ZrV2C2 (Immm) | HSE06 | unit cell volume (10 atoms) 120.8 Å³
Al3InP2As2 (Pm) | GFN1-xTB (tight binding) | conventional cell volume 180.7 Å³ | number of formula units Z 1